Computed values

* radium americium niobium oxide Ra2AmNbO6 in Fm-3m, No. 225: r²SCAN O-site V_zz -0.94 ×10²¹ V/m², EFG asymmetry parameter η at the O site 0.64, absolute value of eQV_zz/h at the oxygen nucleus 0.584 MHz, highest-frequency O NQR line 0.164 MHz